First-principles data

rigid-ion Morse (force field) run on ordered Sn0.5Ge0.25Si0.25O2 (I-4) finished: volume of the conventional unit cell (24 atoms) = 251.8 Å³
PBE run on gallium(III) phosphide (P-6m2) finished: volume of the conventional unit cell (Z = 1) = 35.91 Å³, volume per atom = 17.95 Å³
PET-OMat-S (machine-learned potential) run on Ru3Co2Si5 (R-3m) finished: volume of the conventional unit cell (hexagonal axes) = 362.5 Å³, number of formula units Z = 3, volume per atom = 12.08 Å³
PBEsol run on Pb2ZrSnO6 (P4mm) finished: volume of the conventional unit cell (Z = 1) = 140.8 Å³, volume per atom = 14.08 Å³
HSE06 run on Rb2SrCaAsP (Pm) finished: volume of the conventional unit cell (12 atoms) = 436.8 Å³, volume per atom = 36.40 Å³
PET-OMat-S (machine-learned potential) run on ScCo4Si (P-6m2) finished: volume of the conventional unit cell (Z = 1) = 77.20 Å³, volume per atom = 12.87 Å³
PBE run on W4MoCAs4 (P3m1) finished: volume of the conventional unit cell (10 atoms) = 150.3 Å³
SevenNet-l3i5 (machine-learned potential) run on SrSn3 (Pm-3m) finished: volume of the conventional unit cell (Z = 1) = 115.4 Å³
BLYP+D3(BJ) run on ordered Al0.75Ga0.25N (I-42m) finished: volume of the conventional unit cell (16 atoms) = 172.4 Å³
r2SCAN run on Nb6GaSn (Pm-3) finished: volume of the conventional unit cell = 143.2 Å³, number of formula units Z = 1, volume per atom = 17.90 Å³
r2SCAN run on InB4P5 (R3m) finished: volume of the conventional unit cell (hexagonal axes) = 430.1 Å³, number of formula units Z = 3
PBE run on Zr3WO8 (P-4m2) finished: volume of the conventional unit cell (12 atoms) = 133.7 Å³, volume per atom = 11.15 Å³
PBE+D3(BJ) run on WSnS3Se (P3m1) finished: volume of the conventional unit cell (Z = 1) = 120.9 Å³, volume per atom = 20.15 Å³
r2SCAN+D3(BJ) run on TaMo3S4Se2Te2 (P3m1) finished: volume of the conventional unit cell = 246.5 Å³, number of atoms in the cell = 12
MACE-MPA-0 (machine-learned potential) run on InPbSe2 (P4/mmm) finished: volume of the conventional unit cell = 112.6 Å³, number of atoms in the cell = 4
r2SCAN+D3(BJ) run on C7H4Br2Se (P21/m) finished: volume of the conventional unit cell (28 atoms) = 399.9 Å³